Calculated properties

MACE-MPA-0 (machine-learned potential) run on Sr₃HfTi₂O₉ [#123] finished: volume of the unit cell = 194.2 Å³, number of atoms in the cell = 15
SevenNet-l3i5+D3(BJ) (machine-learned potential) run on Al2ScInN4 [P2/m] finished: volume of the unit cell = 80.36 Å³, number of formula units Z = 1
r²SCAN run on K₆RuF₁₂ [#148] finished: volume of the unit cell (hexagonal axes) = 1177 Å³, number of formula units Z = 3
r²SCAN run on MgFeAg₂ [#225] finished: volume of the unit cell = 263.4 Å³, number of formula units Z = 4
r²SCAN run on TiV₅ [#65] finished: volume of the unit cell (Z = 2) = 171.7 Å³
PET-OMAD-S (machine-learned potential) run on In₅AlN₆ [#25] finished: volume of the unit cell (Z = 1) = 174.8 Å³
r²SCAN run on MgPd₆In [#107] finished: volume of the unit cell = 249.4 Å³, number of atoms in the cell = 16, volume per atom = 15.59 Å³
r²SCAN run on Sr₂SeS [#123] finished: volume of the unit cell = 117.2 Å³, number of formula units Z = 1, volume per atom = 29.31 Å³
PBEsol run on Be₄SO₃ [#38] finished: volume of the unit cell (Z = 2) = 141.4 Å³
r²SCAN run on BiCuS₂ [#6] finished: volume of the unit cell (Z = 1) = 89.44 Å³, volume per atom = 22.36 Å³
HSE06 run on Cd₄MgBeS₂Se₄ [#8] finished: volume of the unit cell (Z = 2) = 604.5 Å³, volume per atom = 25.19 Å³
PET-OMAD-S+D3(BJ) (machine-learned potential) run on Ag₃AuSe₂ [#155] finished: volume of the unit cell (hexagonal axes) = 424.5 Å³, number of atoms in the cell = 18, volume per atom = 23.59 Å³
CHGNet 0.3.0 (machine-learned potential) run on WReO₆ [#225] finished: volume of the unit cell (Z = 4) = 449.7 Å³
r²SCAN run on Y3AgSnSe7 [P63] finished: volume of the unit cell (24 atoms) = 594.0 Å³
PBEsol run on VNbSe₄ [#65] finished: volume of the unit cell (12 atoms) = 254.1 Å³, volume per atom = 21.18 Å³
LDA run on Bi3Tl3Se2STe3 [Cm] finished: volume of the unit cell = 716.6 Å³, number of atoms in the cell = 24